Computed values

Formula & Symmetry & Method & Result \\
\hline
ScIr4Al8 & I4/mmm & GGA-PBE & cell volume (Z = 2) 407.4 Å³; volume per atom 15.67 Å³ \\
marcasite-type OsAs$_{2}$ & - & GGA-PBE & cell volume (6 atoms) 104.8 Å³ \\
ZnTa2O5 & P-1 & r²SCAN & cell volume 391.7 Å³; number of formula units Z 4 \\
WNi3 & P63/mmc & GGA-PBEsol & cell volume 92.32 Å³; number of formula units Z 2 \\
tetragonal CuNi$_{2}$F$_{6}$ & No. 136 & r²SCAN & cell volume 198.5 Å³; number of atoms in the cell 18 \\
BaRu2BP & I4mm & r²SCAN & cell volume 188.3 Å³; number of atoms in the cell 10; volume per atom 18.83 Å³ \\
sinoite (Si$_{2}$N$_{2}$O) & - & r²SCAN & cell volume 237.4 Å³; number of formula units Z 4 \\
tetragonal V$_{3}$NbCo$_{2}$ & No. 123 & SevenNet-l3i5 (machine-learned potential) & cell volume 78.54 Å³; number of formula units Z 1 \\